First-principles data

| crystal | space group | method | result |
|---|---|---|---|
| As8B5Sc3 | Pm, monoclinic | PET-OMat-S (machine-learned potential) | cell volume 277.1 Å³; number of atoms in the cell 16 |
| Ga2Ni2O5 | C2, monoclinic | r²SCAN+U | unit cell volume (144 atoms) 1423 Å³ |